First-principles data

PbB2Se4 (#97) | r2SCAN | volume of the conventional unit cell (14 atoms) 312.9 Å³
CaYAgGa (F-43m) | r2SCAN | volume of the conventional unit cell 380.1 Å³ | number of atoms in the cell 16 | volume per atom 23.75 Å³
CaLaPd6 (#123) | BEEF-vdW | cell volume (Z = 2) 302.4 Å³ | volume per atom 18.90 Å³
K2MoCl6 (#12) | r2SCAN+U+rVV10 | volume of the unit cell (18 atoms) 467.3 Å³ | volume per atom 25.96 Å³
beta-GeTe | SCAN | unit-cell volume (Z = 4) 207.3 Å³
Sc6As2S (P-62m) | r2SCAN | volume of the conventional unit cell 172.3 Å³ | number of atoms in the cell 9
NaDySeS (R3m) | r2SCAN | unit cell volume (hexagonal axes, Z = 3) 287.9 Å³ | volume per atom 23.99 Å³
TaMnAu6 (C2/m) | HSEsol | unit cell volume (16 atoms) 267.7 Å³
LaNbVSi2C (P4/mmm) | MACE-MPA-0 (machine-learned potential) | conventional cell volume 401.3 Å³ | number of formula units Z 4
V4FeGe3 (#140) | r2SCAN+rVV10 | unit cell volume (32 atoms) 426.5 Å³
La2CuGeAl6 (#99) | r2SCAN | unit cell volume (10 atoms) 201.7 Å³
C5H10N2Te2 (#15) | PET-OMat-S+D3(BJ) (machine-learned potential) | unit cell volume (Z = 4) 797.5 Å³ | volume per atom 10.49 Å³
AuSbTe2 (#160) | PET-OMAD-S (machine-learned potential) | unit-cell volume (hexagonal axes, 12 atoms) 316.0 Å³
IrGe2 (#58) | SG4 | cell volume V (6 atoms) 101.0 Å³
In2Al2N3P (Cmm2) | PET-OMAD-S (machine-learned potential) | unit-cell volume 238.7 Å³ | number of formula units Z 2
Si2C (#141) | PBEsol | cell volume V 154.7 Å³ | number of formula units Z 4
ZrTe2S6 (#12) | HSE06+D3(BJ) | unit cell volume (Z = 2) 413.7 Å³
La2PN (R-3m) | HSEsol | unit cell volume (hexagonal axes) 265.9 Å³ | number of formula units Z 3 | volume per atom 22.16 Å³
cattierite (CoS2) | r2SCAN | unit cell volume (Z = 4) 168.8 Å³ | volume per atom 14.07 Å³
BaGa2SnSe6 (C2/c) | r2SCAN+rVV10 | unit cell volume (40 atoms) 1091 Å³
V5Mn6Ga (#71) | r2SCAN | volume of the unit cell (24 atoms) 320.6 Å³ | volume per atom 13.36 Å³
Ti2SiGeO8 (#51) | rigid-ion Morse (force field) | cell volume (24 atoms) 231.6 Å³
Zn2TeS (#8) | Stillinger-Weber (force field) | cell volume 387.8 Å³ | number of formula units Z 4
Mn3FeGe2 (#72) | r2SCAN | unit cell volume 349.7 Å³ | number of atoms in the cell 24
VWC2 (#166) | PET-MAD-S 1.6 (machine-learned potential) | cell volume V (hexagonal axes, 12 atoms) 116.6 Å³ | volume per atom 9.713 Å³
BaPbNb2O6 (#99) | PBEsol | unit cell volume (Z = 1) 134.2 Å³
Cu2Bi2O2SSe (P4mm) | HSE06+D3(BJ) | cell volume V 126.6 Å³ | number of formula units Z 1
ZrV2C2 (#71) | MS-B86bl | conventional cell volume (Z = 2) 123.3 Å³
Zr2FeCo3 (#166) | r2SCAN | unit-cell volume (hexagonal axes) 256.9 Å³ | number of formula units Z 3
C13H11NNiO6 (#2) | r2SCAN+rVV10 | cell volume V 593.9 Å³ | number of formula units Z 2 | volume per atom 9.280 Å³
Cu7Zn (#10) | MACE-MPA-0 (machine-learned potential) | unit-cell volume 98.15 Å³ | number of atoms in the cell 8
SnSi5 (#10) | PBEsol | volume of the unit cell (Z = 2) 264.2 Å³